La2Sb4Zn (space group P-4m2) | r²SCAN+rVV10 | calculated Eg (with SOC): 0.00 eV
I4/mmm Bi2O2Se(101)/I41/amd ZrSiO4(100) interface | r²SCAN+rVV10 with HSE06 band edges | VBM of Bi2O2Se relative to ZrSiO4: 2.69 eV | CBM of Bi2O2Se relative to ZrSiO4: -2.85 eV